Calculated properties

crystal  symmetry  observed  functional  result
CsZn2InTe4  Ama2  -  DFT (r2SCAN)  ρ_calc 4.99 g/cm³; E_coh per atom 2.58 eV atom⁻¹
magnesium tungsten oxide (MgWO₄)  F4̄3m, #216  MgWO4 (P2/c): density = 6.89 g/cm³  DFT (PBE)  ρ_calc 2.81 g/cm³; E_coh per atom 6.17 eV atom⁻¹
Ti-W-Ru compound Ti₂W₅Ru  P4/mmm, #123  -  DFT (r2SCAN)  ρ_calc 14.90 g/cm³; E_coh per atom 7.18 eV atom⁻¹; total density of states (TDOS) at E_F 0.35 per eV per atom
Li₅Ca₃C₆N₃(CN₂)  Cm, #8  -  DFT (r2SCAN)  ρ_calc 2.11 g/cm³; E_coh per atom 5.15 eV atom⁻¹
Zr-Hg-Cd compound Zr₂Hg₃Cd₃  R3̄m, #166  -  DFT (r2SCAN)  ρ_calc 10.99 g/cm³; energy relative to the most stable decomposition products -12 meV atom⁻¹; E_coh per atom 2.14 eV atom⁻¹; total density of states (TDOS) at E_F 0.65 per eV per atom
thallium manganese selenide (TlMnSe₂)  P6₃/mmc, #194  -  DFT (r2SCAN)  ρ_calc 7.26 g/cm³; E_coh per atom 3.26 eV atom⁻¹; total density of states (TDOS) at E_F 0.35 per eV per atom
strontium chromium molybdenum oxide (Sr₂CrMoO₆)  P2₁/c, #14  -  r²SCAN+U  ρ_calc 5.77 g/cm³; energy relative to the most stable decomposition products -8 meV atom⁻¹
thorium tin bromide (ThSnBr₆)  P6̄, #174  -  r²SCAN+rVV10  ρ_calc 5.71 g/cm³; energy relative to the most stable decomposition products 22 meV atom⁻¹; E_coh per atom 3.86 eV atom⁻¹
potassium barium tantalum oxide (KBaTa₂O₆)  P4/mmm, #123  -  DFT (r2SCAN)  ρ_calc 7.96 g/cm³; energy relative to the most stable decomposition products 2 meV atom⁻¹; E_coh per atom 6.65 eV atom⁻¹; total density of states (TDOS) at E_F 0.18 per eV per atom
BaSrHfZrO6  Pmmm  -  DFT (PBEsol)  ρ_calc 6.893 g/cm³; average nearest-neighbor distance ⟨d_NN⟩ 2.236 Å; unit-cell edge length a 4.142 Å; cell parameter along the b axis 5.860 Å; c 5.863 Å; avg. distance from Ba to its 12 NNs 2.942 Å
nickel beryllium aluminum silicide (Ni₄BeAl₂Si₃)  P3m1, #156  -  DFT (PBEsol)  ρ_calc 5.24 g/cm³; total density of states (TDOS) at E_F 0.22 per eV per atom
FeCl3  Imm2  FeCl3 (R-3): density = 2.898 g/cm³ (298 K)  r²SCAN+U+rVV10  ρ_calc 2.56 g/cm³; energy relative to the most stable decomposition products 98 meV atom⁻¹
vanadium iron boride (VFe₂B₂)  Pmma, #51  -  DFT (r2SCAN)  ρ_calc 6.59 g/cm³; energy relative to the most stable decomposition products 35 meV atom⁻¹; E_coh per atom 5.75 eV atom⁻¹; total density of states (TDOS) at E_F 0.34 per eV per atom
ytterbium rhodium hydride (YbRhH₃)  Pm3̄m, #221  -  DFT (r2SCAN)  ρ_calc 9.68 g/cm³; E_coh per atom 3.55 eV atom⁻¹; total density of states (TDOS) at E_F 0.79 per eV per atom
K-Au compound KAu₄  Cmcm, #63  -  DFT (r2SCAN)  ρ_calc 9.11 g/cm³; E_coh per atom 3.06 eV atom⁻¹; total density of states (TDOS) at E_F 0.25 per eV per atom
lithium scandium titanium oxide (LiScTiO₄)  Cmcm, #63  -  DFT (r2SCAN)  ρ_calc 3.38 g/cm³; energy relative to the most stable decomposition products 63 meV atom⁻¹; E_coh per atom 6.35 eV atom⁻¹
CsLi₂AgPo₂  C2/m, #12  -  r²SCAN+rVV10  ρ_calc 5.91 g/cm³; E_coh per atom 2.82 eV atom⁻¹
RhTe₆Cl₃  R3̄c, #167  -  r²SCAN+D4  ρ_calc 5.51 g/cm³
cubic perovskite NaTaO₃  -  NaTaO3 (Pnma): density = 7.127 g/cm³ (single crystal)  DFT (r2SCAN)  ρ_calc 6.82 g/cm³; energy relative to the most stable decomposition products 24 meV atom⁻¹; E_coh per atom 6.39 eV atom⁻¹
LaSiP₃  P1, #1  -  DFT (r2SCAN)  ρ_calc 3.96 g/cm³; energy relative to the most stable decomposition products 49 meV atom⁻¹; E_coh per atom 4.58 eV atom⁻¹; total density of states (TDOS) at E_F 0.10 per eV per atom
calcium manganese arsenide (Ca₂MnAs₂)  Ibam, #72  -  DFT (PBE)  ρ_calc 3.97 g/cm³; energy relative to the most stable decomposition products -25 meV atom⁻¹; E_coh per atom 3.64 eV atom⁻¹
silver aluminum iodide (AgAlI₄)  Cmcm, #63  -  r²SCAN+rVV10  ρ_calc 4.91 g/cm³; energy relative to the most stable decomposition products 33 meV atom⁻¹; E_coh per atom 2.70 eV atom⁻¹
BaMg2Sb2  P-3m1  density = 4.47 g/cm³ (Al2CaSi2 type, X-ray density)  r²SCAN+rVV10  ρ_calc 4.44 g/cm³; energy relative to the most stable decomposition products -130 meV atom⁻¹; E_coh per atom 3.25 eV atom⁻¹
AlO₂H  R3̄m, #166  AlO2H (diaspore, Pnma): density = 3.4 g/cm³  DFT (PBE)  ρ_calc 3.17 g/cm³; E_coh per atom 5.24 eV atom⁻¹